crystal	space group	method	mean Ag spin magnetic moment including the spin polarization it induces [Bohr magnetons]
TlAg2CaF8	P2/m	r²SCAN	0.50